Task: estimate the GGA-PBE result for TiMo4 (I4/m).
Answer: cell volume V 157.4 Å³ and number of formula units Z 2

Task: estimate the HSE result for TiO2 (Fd-3m).
Answer: unit-cell volume 574.3 Å³ and number of formula units Z 8

Task: estimate the r2SCAN+rVV10 result for rhombohedral Bi6AtO12 (#148).
Answer: conventional cell volume (hexagonal axes) 906.9 Å³ and number of atoms in the cell 57

Task: estimate the r²SCAN result for alpha-ZrSi (Pnma).
Answer: unit cell volume 141.3 Å³ and number of formula units Z 4